First-principles data

We ran r2SCAN on the monoclinic BaBiO3 (20-1) surface (C2/m) (terminated by half a plane of Bi over O) and found that its surface energy is 0.8 J m⁻². When tetragonal CrMn2Fe (P4/mmm) is calculated with r2SCAN, the ε2 at 3 eV excluding the intraband (Drude) term is 23 and the ε2 at 5 eV excluding the intraband (Drude) term is 8.9. We ran r2SCAN+U+rVV10 on K3MnCl7 (P4/mbm) and found that its K 3p electron count per atom (filled states) is 6.0, its normalized first moment of the occupied K 3p projected density of states about the VBM is -11.64 eV, its Mn 3d electron count per atom (filled states) is 5.0, its normalized first moment of the occupied Mn 3d projected density of states about the VBM is -4.07 eV, its Cl 3p electron count per atom (filled states) is 5.5 and its normalized first moment of the occupied Cl 3p projected density of states about the VBM is -1.60 eV. We ran PBEsol on Ga2TeSe (Ima2) and found that its mean atomic volume is 24 A^3/atom. When LiCaMnCl5 (C2/c) is calculated with r2SCAN+U+rVV10, the hull distance is 99 meV atom⁻¹ and the calculated density is 2.03 g/cm3. When monoclinic HgIF (P2_1/m) is calculated with r2SCAN+rVV10, the calculated lowest direct energy gap with spin–orbit effects is 1.07 eV. We ran r2SCAN+D3(BJ) on C14H16Cu2N8S4 (P-1) (at 0.5 GPa) (remark: without LO-TO splitting) and found that its highest-frequency Γ mode without LO–TO splitting is 3614 1/cm. We ran r2SCAN+rVV10 on monoclinic C6H7AgN2O2S (P2_1/c) and found that its mean atomic volume is 10 A^3/atom. We ran r2SCANh on Li7P3S11 (P-1) and found that its calculated smallest direct band-gap energy Eg,dir is 3.70 eV, its calculated density is 1.93 g/cm3 and its E_compound − E_competing phases is 26 meV atom⁻¹. We ran r2SCAN on the orthorhombic SrGa2S4 (011) surface (Cccm) (terminated by 2 S over Ga) and found that its surface energy is 0.3 J m⁻². When B2 RhAl (Pm-3m) (+2% uniaxial strain along [110]) is calculated with r2SCAN, the mean density of states in a window of roughly ±0.2 eV centred on EF is 0.284 states/eV per atom, the ⟨vF⟩ is 5.553 10⁵ m/s, the E_strain is 4.731 meV atom⁻¹ and the uniaxial stress σ (positive in tension) is 5.711 GPa. We ran r2SCAN on orthorhombic SnB2S4 (Cccm) and found that its electron effective mass along [001] is 0.62 m0, its electron effective mass along a is 0.90 m0 and its effective electron mass in the b direction is 1.4 m0.